C49 TiSi<sub>2</sub> / r2SCAN meta-GGA / longest distance from Ti to its first shell of neighbours 2.806 Å